Computed values

[r2SCAN+DMFT at 600 K with a fixed double counting] MnNi3Ge2 in P2_1/m, no. 11, double counting: fixed, bands: r2scan, kelvin: 600: magnetic ions' share of the states at the poorer edge of the gap by DMFT, taken as 0 if there is no gap or a wide band sets it = 0.00 %
[r2SCAN+DMFT at 600 K with a fixed double counting] YCo4Ir in P-6m2, double counting: fixed, kelvin: 600: magnetic ions' share of the states at the poorer edge of the gap by DMFT, taken as 0 if there is no gap or a wide band sets it = 0.00 %
[PBEsol+DMFT at 600 K with a fixed double counting] Cr3As7 in Im-3m, no. 229, double counting: fixed, bands: pbesol, kelvin: 600: magnetic ions' share of the states at the poorer edge of the gap by DMFT, taken as 0 if there is no gap or a wide band sets it = 0.00 %
[r2SCAN+DMFT at 600 K with a fixed double counting] Co8Al in I4/mmm, no. 139, double counting: fixed, bands: r2scan, kelvin: 600: magnetic ions' share of the states at the poorer edge of the gap by DMFT, taken as 0 if there is no gap or a wide band sets it = 0.00 %, mean lasting moment of the Co atoms by DMFT = 0.53 μB